Calculations on hexagonal ordered Hf<sub>3</sub>Ga<sub>0.5</sub>Al<sub>0.5</sub> (space group P-6m2, #187) with PBEsol yield a conventional cell volume of 156.1 Å³ and a number of atoms in the cell of 8.
Calculations on MnTa2Fe (space group P4/mmm) with LDA yield a conventional cell volume (4 atoms) of 54.10 Å³.
Calculations on monoclinic NbO<sub>4</sub>Sb (space group Pc, #7) with r2SCANh yield a conventional cell volume (12 atoms) of 163.3 Å³.
Calculations on cubic LiO<sub>4</sub>V<sub>2</sub> (space group Fd-3m, #227) with r2SCAN yield a conventional cell volume of 558.0 Å³, a number of formula units Z of 8 and a volume per atom of 9.965 Å³.
Calculations on orthorhombic AgAuHfMgO<sub>4</sub> (space group Pmma, #51) with r2SCAN yield a conventional cell volume (16 atoms) of 216.0 Å³.
With LDA, we obtain for rhombohedral AgAlSSe (space group R3m, #160) a conventional cell volume (hexagonal axes, 12 atoms) of 266.6 Å³.
With PBE, we obtain for monoclinic Mn<sub>3</sub>O<sub>8</sub>V (space group C2/m, #12) (remark: doubtful) a conventional cell volume (Z = 2) of 230.0 Å³.
Calculations on LiAlSi3 (space group P3m1) with r2SCAN yield a conventional cell volume (Z = 1) of 92.15 Å³.
Calculations on tetragonal GeSiTi<sub>2</sub>Zr<sub>2</sub> (space group P4mm, #99) with r2SCAN yield a conventional cell volume of 109.1 Å³, a number of formula units Z of 1 and a volume per atom of 18.18 Å³.
With LAK, we obtain for cubic BaSnO3 (space group Pm-3m) a conventional cell volume of 72.31 Å³ and a number of formula units Z of 1.
Calculations on rhombohedral CaGaGePd (space group R3m, #160) with PET-MAD-S 1.6 (machine-learned potential) yield a conventional cell volume (hexagonal axes) of 248.9 Å³ and a number of formula units Z of 3.
Calculations on trigonal SeSn<sub>3</sub>Te<sub>2</sub> (space group P3m1, #156) with r2SCAN+rVV10 yield a conventional cell volume of 180.8 Å³ and a number of atoms in the cell of 6.
Calculations on Heusler Fe<sub>2</sub>GeMn with SevenNet-l3i5 (machine-learned potential) yield a conventional cell volume (Z = 4) of 185.1 Å³.
Calculations on hexagonal Gd<sub>2</sub>InLi<sub>2</sub>Sn (space group P-6m2, #187) with r2SCAN yield a conventional cell volume (Z = 1) of 145.1 Å³.
With r2SCAN, we obtain for rhombohedral GeMn<sub>6</sub>Nb<sub>2</sub>Ti<sub>4</sub> (space group R-3m, #166) a conventional cell volume (hexagonal axes, 39 atoms) of 579.1 Å³.
Calculations on rhombohedral Be<sub>2</sub>C<sub>2</sub>OSc<sub>2</sub> (space group R-3m, #166) with r2SCAN yield a conventional cell volume (hexagonal axes) of 203.7 Å³ and a number of atoms in the cell of 21.
Calculations on orthorhombic Br<sub>2</sub>Cl<sub>2</sub>Cs<sub>2</sub>I<sub>2</sub>Sn (space group Fmmm, #69) with PBEsol yield a conventional cell volume of 1320 Å³ and a number of formula units Z of 4.
Calculations on tetragonal AgNbTa (space group P4/nmm, #129) with HSE12 yield a conventional cell volume (Z = 2) of 106.0 Å³ and a volume per atom of 17.67 Å³.
With r2SCAN, we obtain for Ti6NbCN6 (space group R3m) a conventional cell volume (hexagonal axes) of 819.0 Å³ and a number of formula units Z of 6.
Calculations on monoclinic germanium monosulfide (space group P2<sub>1</sub>/m, #11) with LDA (remark: doubtful: it relaxed to a cell whose proportions differ from the given one's by over 8%) yield a conventional cell volume of 74.44 Å³ and a number of atoms in the cell of 4.
With HSE06, we obtain for tetragonal lanthanum niobate (space group I4<sub>1</sub>/a, #88) a conventional cell volume (24 atoms) of 338.5 Å³.
Calculations on tetragonal AlTa<sub>2</sub>W (space group P4/mmm, #123) with MS-B86bl yield a conventional cell volume (Z = 1) of 66.77 Å³ and a volume per atom of 16.69 Å³.
Calculations on orthorhombic ordered HgS<sub>0.5</sub>Se<sub>0.5</sub> (space group Pmc2<sub>1</sub>, #26) with Stillinger-Weber (force field) yield a conventional cell volume (8 atoms) of 212.6 Å³.
With HSE06, we obtain for SrCd2PtPb (space group I4mm) a conventional cell volume (Z = 2) of 261.4 Å³.